Computed values

- ZrFeCoSn (space group F-43m): r²SCAN + SOC orbital moments (spins along c, Co) 0.054 μB, orbital moments (spins along a, Co) 0.058 μB
- BaAg2O4 (space group I4_1/a), conduction-band electrons: HSE06 + SOC (remark: The electrons are so heavy that they may hop rather than move in bands, which the calculation assumes) Seebeck coefficient at 900 K (doping 1e+18 per cm³) -843 μV/K, Seebeck coefficient at 900 K (doping 1e+19 per cm³) -645 μV/K, Seebeck coefficient at 900 K (doping 1e+20 per cm³) -446 μV/K, Seebeck coefficient at 900 K (doping 1e+21 per cm³) -248 μV/K
- AuSb2Xe2F12 (space group P-1): r²SCAN+rVV10 rms displacement along one axis at 0 K (Au) 0.040 Å, rms displacement along one axis at 0 K (Sb) 0.041 Å, rms displacement along one axis at 0 K (Xe) 0.049 Å, rms displacement along one axis at 0 K (F) 0.074 Å
- ZrZnAl2 (space group P4/mmm), on the lattice of ZrAuAl2: r²SCAN lowest optical phonon at the zone centre (negative if imaginary) 133.9 cm⁻¹
- LaInS2 (space group R-3m), at 0.5 GPa: r²SCANh theoretical band gap 2.26 eV
- Fr2AgBiF6 (space group Fm-3m): r²SCAN mean Bader basin volume (Fr) 38.3 Å³, mean Bader basin volume (Ag) 19.3 Å³, mean Bader basin volume (Bi) 16.9 Å³, mean Bader basin volume (F) 16.0 Å³
- Sr3NiInO6 (space group C2/c): r²SCAN+U mean field temperature 8.3 K, Curie Weiss temperature 8.3 K, magnon bandwidth 9.3 meV
- CsTiCl3 (cesium titanium trichloride) (space group C2/m): r²SCAN+U+rVV10 vibrational free energy (50 K) 26 meV/atom, vibrational free energy (100 K) 21 meV/atom, vibrational free energy (200 K) -3 meV/atom, vibrational free energy (298 K) -39 meV/atom, vibrational free energy (600 K) -189 meV/atom, vibrational free energy (1000 K) -449 meV/atom
- Cu3In4 (space group Cmmm): LDA (VWN) density of states within about 0.2 eV of the Fermi level 0.329 states/eV per atom
- NASICON sodium zirconium phosphate: r²SCAN mean phonon frequency (Na) 130 cm-1, mean phonon frequency (Zr) 234 cm-1, mean phonon frequency (P) 655 cm-1, mean phonon frequency (O) 499 cm-1
- Mg3Ta2O8 (space group Cmce), at 600 K: r²SCAN lattice thermal conductivity 4.2 W/(m K), isotopically pure lattice thermal conductivity 4.2 W/(m K), lattice thermal conductivity in 100 nm grains 3.1 W/(m K), lattice thermal diffusivity 1.3 mm²/s, isochoric heat capacity 3.16 MJ/(m³ K), heat capacity weighted anharmonic linewidth percent of frequency 4.3
- MgZn2Mn3O8 (space group P1): r²SCAN+U theoretical band gap 1.09 eV
- Ba2Ca2P2S (space group I4/mmm): HSE06 + SOC undoped Seebeck coefficient (600 K) -330 μV/K, undoped Seebeck coefficient (900 K) -272 μV/K
- WTeBr9 (space group P2_1/m): r²SCAN+U+rVV10 Neel temperature 13 K, mean field temperature 23 K, Curie Weiss temperature 9.9 K, magnon bandwidth 20 meV, fastest magnon speed 4.4 km/s, slowest magnon speed 1.9 km/s
- kagome CsTi3Bi5: r²SCAN+rVV10 theoretical band gap with spin-orbit coupling 0.00 eV
- Pb2ZrTiO6 (space group I4mm), O vacancy, site 2a at 0 0 0.45: r²SCAN with HSE06 band edges (remark: further charges may be stable) transition level above valence band (+2/0) 2.86 eV, transition level below conduction band (+2/0) 0.54 eV
- AgCuSe2 (space group C2/m): r²SCAN+rVV10 formation energy -0.14 eV/atom
- PdPt4Ni3 (space group I4/mmm): EAM (force field) volume 13.2 Å³/atom
- C26H22N4O10Zn2 (space group P-1): r²SCAN+rVV10 hole mass (at 5° from b) 4.7 m_e, hole mass (at 11° from a) 23 m_e
- Sr5As2P6 (space group C2/m), conduction-band electrons: r²SCAN + SOC Seebeck coefficient at 600 K (doping 1e+18 per cm³) -636 μV/K, Seebeck coefficient at 600 K (doping 1e+19 per cm³) -440 μV/K, Seebeck coefficient at 600 K (doping 1e+20 per cm³) -256 μV/K, Seebeck coefficient at 600 K (doping 1e+21 per cm³) -90 μV/K
- Pb2GdAl3O8 (space group Pn-3m): r²SCAN and HSE06 strongest infrared line 330 cm-1, strongest infrared line's intensity 4501 km/mol, total infrared intensity 9714 km/mol, highest polar longitudinal frequency 953 cm-1
- Cs2Co2Mo3O12 (space group P212121): r²SCAN+U mean Bader basin volume (Cs) 35.3 Å³, mean Bader basin volume (Co) 9.1 Å³, mean Bader basin volume (Mo) 11.0 Å³, mean Bader basin volume (O) 16.5 Å³
- Pt2AgZn6 (space group C2/m): r²SCAN states at Fermi level with spin-orbit coupling 0.29 per eV per atom
- Sr2MgCl6 (space group C2/m): r²SCAN lattice constant a 12.00 Å, lattice constant b 4.087 Å, lattice constant c 9.326 Å, density 2.995 g/cm³, mean distance to the nearest neighbour 2.643 Å, β of the conventional cell 91.69 °
- C13H10N4S (space group C2/c): r²SCAN+rVV10 elastic constant (C44) 6.8 GPa, elastic constant (C55) 3.8 GPa, elastic constant (C66) 8.7 GPa, elastic constant (C15) 1.9 GPa, elastic constant (C25) 1.6 GPa, elastic constant (C35) 1.4 GPa
- Sr2CaWO6 (space group P2_1/c): r²SCAN electron mass (along b) 0.92 m_e, electron mass (at 6° from a) 1.1 m_e, electron mass (at 6° from the normal to the ab plane) 1.6 m_e
- Ca3Ni2Si4 (space group C2/m): r²SCAN unscreened plasma energy of free electrons 4.01 eV, least unscreened plasma energy over polarisations 1.35 eV, lowest plasmon 14.01 eV, plasmonic quality −ε1/ε2 at 633 nm 0.08, sunlight absorbed by an opaque piece 49 %
- YAgTe2O8 (space group I-4): r²SCAN theoretical band gap 0.90 eV
- LaNiRhP2 (space group P4/nmm): r²SCAN permittivity at 633 nm (ε1) 8.1, permittivity at 633 nm (ε2) 20
- Ca2Ni3Zn2 (space group C2/m): r²SCAN quadrupole coupling size (Zn) 14.6 MHz, highest NQR line (Zn) 3.96 MHz
- Na3CaYSe4 (space group P-43m): GGA-PBEsol lattice constant a 6.481 Å, density 3.134 g/cm³, mean distance to the nearest neighbour 2.792 Å
- Fd-3m MgAl2O4 (100)/Fm-3m AgCl (100) stack: r²SCAN+rVV10 shortest distance across 2.17 Å